Calculated properties

* Ca3B2N4 (Pnnm), Be on B's site, site 8h at 0.24 0.0 0.26, in the growth that favours it most: r2SCAN with HSE06 band edges (remark: further charges may be stable) defect formation energy at mid-gap 1.57 eV
* WNiIr2 (Pmmm): DFT-r2SCAN abs(m_spin) on Ni (SOC) 0.17 Bohr magnetons, net spin moment with SOC 0.20 μB per formula unit
* CaHfN2 (I41/amd): r2SCAN+rVV10 hole effective mass (harmonic mean over directions) 0.577 mₑ
* Ag5PuBr12 (C2/m): r2SCAN+rVV10 E_hull 29 meV per atom, cohesive energy of the solid 2.74 eV atom⁻¹, density 5.73 g/cm^3, formation energy per atom including spin-orbit coupling -0.672 eV atom⁻¹
* LaNiGe3 (I4mm): DFT-r2SCAN 4s orbital population per Ge atom (occupied states) 1.4, centroid of the occupied Ge 4s PDOS (EF = 0) -8.69 eV, 4p orbital population per Ge atom (occupied states) 2.7, centroid of the occupied Ge 4p PDOS (EF = 0) -3.58 eV
* NaAgBaFeV2O8 (P3m1), (0001) in-plane biaxial strain of +1%: DFT-HSE06 mean atomic volume 13.3 A^3/atom
* Ag2Al2SSe3 (C2), (100) surface plane, thickness t = 16.3 Å: SCAN calculated minimum direct energy gap 1.943 eV
* C12H24Ca2CoN6O24 (P-1): r2SCAN+U+rVV10 elastic constant C11 41.4 GPa, elastic constant C12 19.5 GPa, elastic constant C13 18.0 GPa, elastic constant C22 33.0 GPa, elastic constant C23 14.8 GPa, elastic constant C33 82.8 GPa
* SrGaSi (P-6m2): DFT-r2SCAN dimensionless electron–phonon coupling (EPC) strength λ 3.78, share of the total EPC constant due to the three lowest-frequency phonon branches 95 %, SC transition temperature (Tc) 8.8 K, anisotropic Tc 9.0 K, McMillan Tc 5.1 K, superconducting transition temperature from the Allen–Dynes formula 8.1 K
* Pt3GaO8 (R-3m): r2SCAN+rVV10 mean atomic volume 11.6 A^3/atom
* Sr2PdPtO6 (P312): HSE06+BSE energy of the first bright exciton 2.305 eV
* CaPd3O4 (Pm-3n), (100) surface plane, half a plane of CaPd2 termination above PdO4: DFT-r2SCAN outward relaxation of surface Ca atoms relative to the slab center -0.22 Å, outward relaxation of surface Pd atoms relative to the slab center -0.74 Å
* LaNiGa (P21/c), (011) surface plane, without spin polarization: DFT-r2SCAN surface formation energy 1.16 J/m^2
* Rb3IrF7 (Cm): DFT-r2SCAN effective density of states in the valence band at 300 K 9.6e+20 cm⁻³, VB1–VB2 splitting in the spin channel of the VBM 0.00 eV, absolute energy difference between the majority- and minority-spin VBMs 0.27 eV
* La6CoAg2 (P21/c): DFT-r2SCAN Bader volume averaged over La sites 31.1 Å³, Bader volume averaged over Co sites 22.9 Å³, Bader volume averaged over Ag sites 37.4 Å³
* Tl3Bi3US8 (R-3m): r2SCAN+rVV10 shifted to the HSE06 gap n(0) 3.02, optical permittivity ε_opt 9.12, refractive index at 589 nm 3.49, long-wavelength Δn 0.045, Δn at 589 nm 0.065, direct-transition absorption onset at α = 1 × 10⁴ cm⁻¹ 2.04 eV